First-principles data

Mg1 Te1 (space group Fm-3m, #225), +1% [001] uniaxial strain | TPSS | energy at which optical absorption first reaches 10 per micrometre 2.608 eV | R(589 nm) 30.32 % | index of refraction at 589 nm 3.451 | absorption index k at 589 nm 0.000 | index of refraction at 193 nm 1.334 | absorption index k at 193 nm 2.678
Kr (space group Fm-3m, #225), under 8 GPa | HSE06+D3 | energy at which optical absorption first reaches 10 per micrometre 10.15 eV | R(589 nm) 5.581 % | index of refraction at 589 nm 1.619 | absorption index k at 589 nm 0.000 | index of refraction at 193 nm 1.735 | absorption index k at 193 nm 0.000 [measured: Kr (solid, Fm-3m) at ambient pressure: refractive index = 1.346 (at 546.1 nm, solid at the triple point)]
B2 Ge1 Mg1 O6 (space group R-3, #148), under 2 GPa | DD-PBE0 | energy at which optical absorption first reaches 10 per micrometre 9.105 eV | R(589 nm) 6.186 % | index of refraction at 589 nm 1.662 | absorption index k at 589 nm 0.000 | index of refraction at 193 nm 1.780 | absorption index k at 193 nm 0.000